Computed values

r²SCAN+U run on MgMn5O8 (I-4m2), element: O, face: (1 1 0) finished: surface V_O formation energy = 2.11 eV
r2SCAN run on rock-salt magnesium oxide, B atom occupying a Mg lattice site (remark: some electrons of B_Mg(-2) may be the host's own) finished: charge-state transition level (2−/−) referenced to the VBM = 5.80 eV
PET-OMat-S (machine-learned potential) run on AsGePZn (R3m) finished: B0 = 59 GPa
HSE06 run on Ba2O6SrTe (R-3), La atom occupying a Ba lattice site finished: charge-state transition level (−/+) referenced to the VBM = 4.11 eV, charge-state transition level (−/+) under the CBM = 1.17 eV